Compound, Symmetry, Theory, Band gap with spin-orbit coupling in r2SCAN [eV]
CdIn4Li4S6Se4Zn, No. 11, r2SCAN with spin-orbit coupling, 1.87